ZnSnTeO6 [P-31c] / DFT-r2SCAN / elastic constant (C11) 293 GPa / elastic constant (C12) 152 GPa / elastic constant (C13) 73.9 GPa / elastic constant (C33) 165 GPa / elastic constant (C44) 42.1 GPa / elastic constant (C15) -16.9 GPa
Fe2Pd6Ag [C2/m] / DFT-r2SCAN / elastic constant (C11) 245 GPa / elastic constant (C12) 131 GPa / elastic constant (C13) 119 GPa / elastic constant (C22) 210 GPa / elastic constant (C23) 157 GPa / elastic constant (C33) 230 GPa
RbBSe3 [P21/c] / r²SCAN+rVV10 / elastic constant (C11) 27.7 GPa / elastic constant (C12) 11.7 GPa / elastic constant (C13) 11.4 GPa / elastic constant (C22) 33.1 GPa / elastic constant (C23) 8.4 GPa / elastic constant (C33) 55.6 GPa
DyAsS [Pnma] / DFT-r2SCAN / elastic constant (C11) 176 GPa / elastic constant (C12) 39.4 GPa / elastic constant (C13) 41.3 GPa / elastic constant (C22) 188 GPa / elastic constant (C23) 60.8 GPa / elastic constant (C33) 171 GPa
C10H3Br2Cl2IN2 [P1] / r²SCAN+rVV10 / elastic constant (C11) 16.3 GPa / elastic constant (C12) 8.5 GPa / elastic constant (C13) 4.9 GPa / elastic constant (C22) 20.9 GPa / elastic constant (C23) 8.2 GPa / elastic constant (C33) 18.0 GPa
Sc2Ge3 [Immm] / DFT-r2SCAN / elastic constant (C44) 41.4 GPa / elastic constant (C55) 70.9 GPa / elastic constant (C66) 40.7 GPa
CuCr4O12 [C2] / r²SCAN+U / elastic constant (C44) 16.6 GPa / elastic constant (C55) 17.3 GPa / elastic constant (C66) 14.0 GPa / elastic constant (C15) 1.0 GPa / elastic constant (C25) 2.9 GPa / elastic constant (C35) -8.9 GPa
Zr6NbRh2 [C2/m] / DFT-r2SCAN / elastic constant (C46) 9.3 GPa
ordered Hf0.5Zr1.5Ga [Fmm2] / DFT-r2SCAN / elastic constant (C44) 44.6 GPa / elastic constant (C55) 88.7 GPa / elastic constant (C66) 86.3 GPa
HoHO [F-43m] / DFT-r2SCAN / elastic constant (C11) 264 GPa / elastic constant (C12) 82.1 GPa / elastic constant (C44) 80.7 GPa
Rb2PdF6 [Fm-3m] / DFT-r2SCAN / elastic constant (C11) 32.1 GPa / elastic constant (C12) 13.9 GPa / elastic constant (C44) 9.9 GPa
La2ZnIn [P4/mmm] / DFT-r2SCAN / elastic constant (C11) 68.7 GPa / elastic constant (C12) 37.4 GPa / elastic constant (C13) 40.7 GPa / elastic constant (C33) 64.1 GPa / elastic constant (C44) 38.1 GPa / elastic constant (C66) 29.4 GPa
NiTi2O2(PO4)2 [P2_1/c] / r²SCAN+U / elastic constant (C44) 78.2 GPa / elastic constant (C55) 61.8 GPa / elastic constant (C66) 78.3 GPa / elastic constant (C15) 34.3 GPa / elastic constant (C25) 17.1 GPa / elastic constant (C35) 16.1 GPa
ZnNb2Se4 [C2/m] / DFT-r2SCAN / elastic constant (C11) 122 GPa / elastic constant (C12) 46.0 GPa / elastic constant (C13) 51.6 GPa / elastic constant (C22) 148 GPa / elastic constant (C23) 61.2 GPa / elastic constant (C33) 144 GPa
Zr6TiSb2 [P-62m] / DFT-r2SCAN / elastic constant (C11) 183 GPa / elastic constant (C12) 87.0 GPa / elastic constant (C13) 77.5 GPa / elastic constant (C33) 124 GPa / elastic constant (C44) 69.9 GPa
Cs2PaBr2Cl4 [C2/m] / r²SCAN+rVV10 / elastic constant (C11) 31.0 GPa / elastic constant (C12) 10.7 GPa / elastic constant (C13) 10.6 GPa / elastic constant (C22) 34.2 GPa / elastic constant (C23) 9.3 GPa / elastic constant (C33) 27.5 GPa
Rh2(SO4)3 [R-3] / DFT-r2SCAN / elastic constant (C11) 121 GPa / elastic constant (C12) 39.4 GPa / elastic constant (C13) 58.2 GPa / elastic constant (C33) 115 GPa / elastic constant (C44) 61.1 GPa / elastic constant (C14) -10.4 GPa
VNi2Rh6 [C2/m] / DFT-r2SCAN / elastic constant (C46) 1.4 GPa
C4H8ClLiO2 [P2_12_12_1] / r²SCAN+rVV10 / elastic constant (C44) 10.2 GPa / elastic constant (C55) 10.3 GPa / elastic constant (C66) 6.7 GPa
Li2NbF6 [P-31m] / DFT-r2SCAN / elastic constant (C11) 96.1 GPa / elastic constant (C12) 41.1 GPa / elastic constant (C13) 46.1 GPa / elastic constant (C33) 126 GPa / elastic constant (C44) 44.3 GPa / elastic constant (C15) -16.1 GPa
NaLi3(NH2)4 [I-4] / DFT-r2SCAN / elastic constant (C11) 42.9 GPa / elastic constant (C12) 13.3 GPa / elastic constant (C13) 12.7 GPa / elastic constant (C33) 40.6 GPa / elastic constant (C44) 4.5 GPa / elastic constant (C66) 21.0 GPa
C20H18N4 [P-1] / r²SCAN+rVV10 / elastic constant (C11) 20.9 GPa / elastic constant (C12) 13.2 GPa / elastic constant (C13) 9.4 GPa / elastic constant (C22) 31.2 GPa / elastic constant (C23) 17.5 GPa / elastic constant (C33) 18.8 GPa
EuNiSi2 [Cmcm] / DFT-r2SCAN / elastic constant (C44) 84.7 GPa / elastic constant (C55) 57.0 GPa / elastic constant (C66) 77.1 GPa
Mg3Pd12Sn [P4/mmm] / DFT-r2SCAN / elastic constant (C11) 181 GPa / elastic constant (C12) 128 GPa / elastic constant (C13) 136 GPa / elastic constant (C33) 175 GPa / elastic constant (C44) 69.9 GPa / elastic constant (C66) 67.0 GPa
Ba2PtAu2 [C2/m] / DFT-r2SCAN / elastic constant (C46) 1.1 GPa
Y2FeIrO7 [Imma] / r²SCAN+U / elastic constant (C44) 74.5 GPa / elastic constant (C55) 69.7 GPa / elastic constant (C66) 99.0 GPa
Co3PdSb12 [R-3] / DFT-r2SCAN / elastic constant (C11) 155 GPa / elastic constant (C12) 50.8 GPa / elastic constant (C13) 55.3 GPa / elastic constant (C33) 147 GPa / elastic constant (C44) 60.6 GPa / elastic constant (C14) -8.7 GPa
BaSiTeO6 [P312] / DFT-r2SCAN / elastic constant (C11) 262 GPa / elastic constant (C12) 104 GPa / elastic constant (C13) 55.5 GPa / elastic constant (C33) 152 GPa / elastic constant (C44) 40.7 GPa / elastic constant (C15) -20.3 GPa
Li8Nb2O9 [P-1] / DFT-r2SCAN / elastic constant (C45) -2.3 GPa / elastic constant (C46) 0.3 GPa / elastic constant (C56) 1.5 GPa
Sr2SnMoO6 [P2_1/c] / DFT-r2SCAN / elastic constant (C46) -9.2 GPa
Ge5Se6 [C2/m] / DFT-r2SCAN / elastic constant (C44) 29.8 GPa / elastic constant (C55) 25.4 GPa / elastic constant (C66) 17.9 GPa / elastic constant (C15) -12.4 GPa / elastic constant (C25) 2.6 GPa / elastic constant (C35) -8.5 GPa
Ag3BiSe3 [R-3] / r²SCAN+rVV10 / elastic constant (C15) 6.5 GPa